Simulation summary

FeP2O7 [P-1]; r2SCAN+U; first-neighbor distance r(P–O) 1.50 Å; first-neighbor distance r(Fe–O) 1.94 Å